{"formula": "CuGeSbSe", "sg": "R3m", "case": "(0001) face", "xc": "BEEF-vdW, on RPBE's structures", "BEEF-vdW adsorption energy of COOH [eV]": 0.36, "ΔE(*COOH) − ΔE(*HCOO) from DFT with BEEF-vdW [eV]": 0.60, "BEEF-vdW adsorption energy of HCOO [eV]": -0.24}